| Formula | Space group | Method | Result |
|---|---|---|---|
| SnGaPdIrSr | P4/nmm, no. 129 | DFT (r2SCAN) | energy above the hull (EAH) 47 meV per atom; E_coh 4.49 eV per atom; DOS at the Fermi level 0.53 per eV per atom; γ_bare 6.25 mJ/(mol K²); volumetric mass density 8.99 g/cm^3; spin-orbit-corrected formation energy per atom -0.649 eV per atom |
| Mg2Sr3As4 | C2/m, no. 12 | r2SCAN+rVV10 | energy above the hull (EAH) 41 meV per atom; E_coh 3.59 eV per atom; DOS at the Fermi level 0.08 per eV per atom; γ_bare 1.71 mJ/(mol K²); volumetric mass density 4.30 g/cm^3 |
| Al7PdCa2 | P-4m2, no. 115 | DFT (r2SCAN) | energy above the hull (EAH) 77 meV per atom; E_coh 3.72 eV per atom; DOS at the Fermi level 0.31 per eV per atom; γ_bare 7.3 mJ/(mol K²); volumetric mass density 3.09 g/cm^3 |
| Au5Zn4In | P4/mmm | DFT (r2SCAN) | energy above the hull (EAH) 45 meV per atom; E_coh 2.74 eV per atom; DOS at the Fermi level 0.23 per eV per atom; γ_bare 5.5 mJ/(mol K²); volumetric mass density 13.68 g/cm^3; spin-orbit-corrected formation energy per atom -0.200 eV per atom |
| Cu2LiCs2Br6 | C2/m, no. 12 | r2SCAN+rVV10 | energy above the hull (EAH) 37 meV per atom; E_coh 3.08 eV per atom; DOS at the Fermi level 0.37 per eV per atom; γ_bare 9.6 mJ/(mol K²); volumetric mass density 4.36 g/cm^3 |
| OsPbO4 | Cmcm, no. 63 | DFT (r2SCAN) | energy above the hull (EAH) 0.0 meV per atom; E_coh 4.91 eV per atom; DOS at the Fermi level 0.42 per eV per atom; γ_bare 6.00 mJ/(mol K²); volumetric mass density 9.47 g/cm^3; spin-orbit-corrected formation energy per atom -1.154 eV per atom |
| Cu4CaBa2O8 | Cmmm, no. 65 | DFT (r2SCAN) | energy above the hull (EAH) 30 meV per atom; E_coh 4.65 eV per atom; DOS at the Fermi level 0.23 per eV per atom; γ_bare 8.1 mJ/(mol K²); volumetric mass density 5.76 g/cm^3 |
| Ti3Ge | Cmcm, no. 63 | DFT (r2SCAN) | energy above the hull (EAH) 47 meV per atom; E_coh 4.94 eV per atom; DOS at the Fermi level 0.61 per eV per atom; γ_bare 5.76 mJ/(mol K²); volumetric mass density 5.60 g/cm^3 |
| LiTl3U2S6 | C2/m | r2SCAN+rVV10 | energy above the hull (EAH) 5 meV per atom; E_coh 4.54 eV per atom; DOS at the Fermi level 0.18 per eV per atom; γ_bare 5.0 mJ/(mol K²); volumetric mass density 6.99 g/cm^3; spin-orbit-corrected formation energy per atom -1.245 eV per atom |
| Ti8PdAg3 | P4/mmm | DFT (r2SCAN) | energy above the hull (EAH) 3 meV per atom; E_coh 4.32 eV per atom; DOS at the Fermi level 0.54 per eV per atom; γ_bare 15.4 mJ/(mol K²); volumetric mass density 6.69 g/cm^3 |
| Mn4Ge2CN | P-3m1, no. 164 | DFT (r2SCAN) | energy above the hull (EAH) 103 meV per atom; E_coh 4.32 eV per atom; DOS at the Fermi level 0.39 per eV per atom; γ_bare 7.28 mJ/(mol K²); volumetric mass density 6.72 g/cm^3 |
| In8AuAg3 | Pm-3m, no. 221 | DFT (r2SCAN) | energy above the hull (EAH) 2 meV per atom; E_coh 2.73 eV per atom; DOS at the Fermi level 0.32 per eV per atom; γ_bare 9.1 mJ/(mol K²); volumetric mass density 8.28 g/cm^3; spin-orbit-corrected formation energy per atom -0.132 eV per atom |